Computed values

wurtzite InAs (P63mc) | SCAN+rVV10 | volume of the conventional unit cell 112.3 Å³ | number of formula units Z 2 | volume per atom 28.07 Å³